With HSE06, we obtain for tetragonal Ru3Zr5 [P4/mmm] a formation energy of -0.63 eV per atom.
Calculations on Al4TaNb3O16 [Pm] with r2SCAN yield a formation energy of -3.12 eV per atom.
Calculations on TiFeAl [Pnma] with r2SCAN yield a formation energy of -0.29 eV per atom.
With PBEsol, we obtain for orthorhombic InZn2La [Cmcm] a formation energy of -0.43 eV per atom.
Calculations on cubic CuRuZrSc [F-43m] with AM05 yield a formation energy of -0.38 eV per atom.
With r2SCAN, we obtain for monoclinic Ga3Ru2La3 [C2/m] a formation energy of -0.56 eV per atom.
With PBEsol, we obtain for Cs2Ag2Cd2Te3Se [C2] a formation energy of -0.60 eV per atom.
Experimentally, RuSi (phase not stated) has a formation enthalpy of -84.098 kJ/mol. With HSE06+D3, we obtain for cubic RuSi [F-43m] a formation energy of 0.16 eV per atom.